Simulation summary

Q: What does MACE-MPA-0 (machine-learned potential) give for Rb$_3$Au$_3$Sb$_2$ [No. 166]?
A: The cell volume V (hexagonal axes) is 839.0 Å³ and the number of atoms in the cell is 24.